First-principles data

Ac2CuSnO6 (C2/m) by DFT (r2SCAN) -> E_form -2.57 eV/atom